Calculated properties

NbV2O7 [Pa-3]
functional: r2SCAN meta-GGA
volume per atom: 16.7 Å3/atom

hexagonal Sr3ZnAl3Ge2 [P-62m]
functional: r2SCAN meta-GGA
electric field gradient V_zz at Sr: 3.53 ×10²¹ V/m²
(V_xx − V_yy)/V_zz at the Sr site: 0.11
Sr quadrupolar coupling constant C_Q (absolute value): 26.0 MHz
highest Sr NQR frequency: 4.34 MHz
electric field gradient V_zz at Zn: 0.20 ×10²¹ V/m²
(V_xx − V_yy)/V_zz at the Zn site: 0.00